DFT results

FeSeO₄ [Pmn2₁, No. 31] was studied in HSE12 (remark: not the ground state), where its total spin moment equals 4.00 μB per formula unit.
FeCuSrF₇ [C2/c, No. 15] was studied in r²SCAN, where its total spin moment equals 0.00 μB per formula unit.
Within r²SCAN, α-Mg3Bi2 [P-3m1] is found to have a total spin moment of 0.00 μB per formula unit.
Within r²SCAN+rVV10, NiIn2Sb3 [C2/c] is found to have a total spin moment of 0.00 μB per formula unit.
Within rev-vdW-DF2, CdAu₂Ce [Fm-3m, No. 225] is found to have a total spin moment of 0.60 μB per formula unit.
NiMg₂Ge [P6₃/mmc, No. 194] was studied in r²SCAN, where its total spin moment equals 0.00 μB per formula unit.
Ru₇Si₈ [Pm-3m, No. 221] was studied in r²SCAN, where its total spin moment equals 0.00 μB per formula unit.
Co3Al2Si3O12 [Ia-3d] was studied in r²SCAN+U, where its total spin moment equals 0.00 μB per formula unit.